BaZnSi (P-6m2) / DFT-PBEsol / volume of the conventional unit cell: 76.98 Å³ / number of formula units Z: 1
Eu6FeCoC8 (P-1) / DFT-r2SCAN / unit-cell volume (16 atoms): 265.9 Å³
NbWCo6 (P-6m2) / DFT-PBEsol / unit-cell volume (8 atoms): 90.53 Å³
epsilon-Ag2V4O11 / DFT-r2SCAN / cell volume (Z = 2): 418.5 Å³
InVO4 (I41/a) / DFT-HSE06 / unit-cell volume: 263.2 Å³ / number of atoms in the cell: 24
B6N5Sb (R32) / GFN1-xTB (tight binding) / unit cell volume (hexagonal axes): 384.4 Å³ / number of atoms in the cell: 36 / volume per atom: 10.68 Å³
La3FeO6 (Cmc21) / DFT-r2SCAN / volume of the unit cell (Z = 4): 634.0 Å³
SrCaSn2O6 (I-42m) / MACE-MPA-0 (machine-learned potential) / conventional cell volume: 266.8 Å³ / number of formula units Z: 2 / volume per atom: 13.34 Å³
Ni6AlTe2 (I4mm) / r2SCAN+rVV10 / unit cell volume: 254.7 Å³ / number of formula units Z: 2 / volume per atom: 14.15 Å³
Ba2CaCu3O6 (P4/mmm) / r2SCAN+U / volume of the conventional unit cell: 178.2 Å³ / number of atoms in the cell: 12
Hf3CN2 (I4/mmm) / DFT-r2SCAN / cell volume V: 141.7 Å³ / number of atoms in the cell: 12
Na3GaH6 (Fm-3m) / SG4 / cell volume: 464.4 Å³ / number of atoms in the cell: 40 / volume per atom: 11.61 Å³
ceria (CeO2) / DFT-PBEsol / conventional cell volume: 157.3 Å³ / number of formula units Z: 4
SrMnPdAs2 (I-4m2) / DFT-r2SCAN / unit cell volume: 207.0 Å³ / number of formula units Z: 2 / volume per atom: 20.70 Å³
K2ZnGeS4 (I-4) / r2SCAN+rVV10 / volume of the conventional unit cell: 392.3 Å³ / number of atoms in the cell: 16
Al2PAs (P3m1) / GFN1-xTB (tight binding) / cell volume V: 171.9 Å³ / number of formula units Z: 2 / volume per atom: 21.48 Å³